DFT results

According to DFT-r2SCAN, AgGa5Sn (space group P4/mmm) has a volume of 20 Å^3/atom.
According to DFT-r2SCAN, Mn<sub>2</sub>In<sub>2</sub>Ti<sub>4</sub>N<sub>5</sub> (manganese indium titanium nitride) (space group P-3m1, No. 164) has a volume of 12 Å^3/atom.